DFT results

[DFT-r2SCAN] monoclinic Mg8Pt2Au intermetallic (C2/m, #12): interband ε2 (3 eV) = 5.4, interband ε2 (5 eV) = 2.9
[DFT-r2SCAN] tetragonal V5Cr4Ir intermetallic (P4/mmm, #123): interband ε2 (0.5 eV) = 73, interband ε2 (0.75 eV) = 42, interband ε2 (1 eV) = 31, interband ε2 (1.25 eV) = 27, interband ε2 (1.5 eV) = 25, interband ε2 (2 eV) = 32
[DFT-r2SCAN] trigonal Ba3ZnTe2O9 (P-3m1, #164): interband ε2 (0.5 eV) = 12, interband ε2 (0.75 eV) = 13, interband ε2 (1 eV) = 12, interband ε2 (1.25 eV) = 7.9, interband ε2 (1.5 eV) = 3.0, interband ε2 (2 eV) = 1.8
[DFT-r2SCAN] orthorhombic BaMg2Ga3 intermetallic (Cmcm, #63): interband ε2 (0.5 eV) = 26, interband ε2 (0.75 eV) = 32, interband ε2 (1 eV) = 30, interband ε2 (1.25 eV) = 34, interband ε2 (1.5 eV) = 31, interband ε2 (2 eV) = 27